Y(BH4)3 [Fm-3c], interstitial Y; r²SCAN with HSE06 band edges (remark: further charges may be stable); zero phonon line (electron capture at charge +3): 3.34 eV; relaxation energy (electron capture at charge +3): 0.74 eV; mean phonon energy (electron capture at charge +3): 79 meV; classical barrier to nonradiative capture (electron capture at charge +3): 2.30 eV; emission peak if radiative (electron capture at charge +3): 2.60 eV; emission width at 300 K (electron capture at charge +3): 0.60 eV
orthorhombic HoMoC2 [Pnma]; r2SCAN meta-GGA; permittivity at 633 nm (ε1): 4.0; permittivity at 633 nm (ε2): 20
orthorhombic ScHf2Sn [Cmcm]; r²SCAN+rVV10; shear modulus: 52 GPa; Young's modulus: 134 GPa
monoclinic Cu2Ga2SeS3 [C2], S-on-Se antisite defect (SSe), at the defect's most favorable μ limit; r²SCAN with HSE06 band edges; formation energy with Fermi level at valence band top (charge 0): -0.01 eV